Calculated properties

## Ag1 In1 Zn1 (#187)
vdW-DF3-opt2 results
volume: 19.5 Å³ per atom

## F2 O1 Zr1 (#52)
DFT-r2SCAN results
bulk over shear modulus: 2.89
longitudinal sound speed: 3.66 km/s
transverse sound speed: 1.78 km/s
mean sound speed: 2.00 km/s
Debye temperature: 228 K
minimum lattice thermal conductivity: 0.59 W/(m K)

## Co2 Si1 Zn1 (#225), double counting: fixed, bands: pbesol, kelvin: 600
PBEsol+DMFT at 600 K with a fixed double counting, paramagnetic results
paramagnet's gap by DMFT: 0.0 eV
mass enhancement by DMFT: 1.46
electronic heat capacity coefficient γ by DMFT, per formula unit: 7.0 mJ/(mol K²)
paramagnet's largest lasting local moment along one axis by DMFT: 0.19 μB
largest instantaneous local moment along one axis by DMFT: 1.33 μB

## MnPd4In3 (P4/mmm)
DFT-r2SCAN results
site moments (Mn): 4.28 μB
site moments (Pd): 0.04 μB

## Al2 O3(100) (#36), 19.4 Å film
SCAN+rVV10 results
remark: doubtful: it includes the strain energy of another functional's geometry
surface energy: 2.10 J/m²
observed: Al2 O3 (phase not stated): mean surface energy = 0.905 J/m² (polycrystal)

## Pt3 Ta1 (#59)
DFT-r2SCAN results
mean interband ε2 from 800 to 2500 nm: 27

## C2 Hf1 Si1 (#156)
OFR2 results
energy of formation: -0.16 eV per atom

## P63mc Ru7B3(10-10) on P-3m1 AgScSe2(10-12)
r²SCAN+rVV10 results
remark: this method failed a lab check: work of separation
work of separation: 2.22 J/m²

## Y8CuSe7 (I4/mmm), Te substituting for Se (site 2 of 2), 1 in 14
TM results
density of states within about 0.4 eV of the Fermi level: 0.475 states/eV per atom

## A15 Nb$_3$Au
HSEsol results
Debye temperature: 335 K
observed: Debye temperature = 280 K (A15, calorimetric)

## C$_2$H$_{10}$BGa (#19)
r²SCAN+rVV10 results
energy of formation: -0.11 eV per atom

## Cl6 Cs4 Pb1 (#167)
DFT-HSE06 results
electronic permittivity: 2.72
refractive index: 1.65
birefringence: 0.016
reflectance below the gap: 0.060
electronic polarisability: 35.4 Å³ per formula unit